First-principles data

| Compound | Space group | Method | Remark | Lowest optical phonon at the zone centre (negative if imaginary) [cm⁻¹] |
|---|---|---|---|---|
| AlTi₄W₅ | P4/mmm | EAM (force field) | doubtful: it relaxed to a cell whose proportions differ from the given one's by over 8% | 60.33 |